DFT results

Li4SnS4 (space group Pnma)
functional: r2SCAN
hole Fröhlich coupling constant: 3.02
binding energy of the hole polaron: 114 meV
polaron effective mass m_p* (holes): 2.2 m_0
averaged LO-phonon energy E_LO: 36 meV

SrAgP (space group No. 194)
functional: r2SCAN
hole Fröhlich coupling constant: 0.485
binding energy of the hole polaron: 13 meV
polaron effective mass m_p* (holes): 0.21 m_0
averaged LO-phonon energy E_LO: 27 meV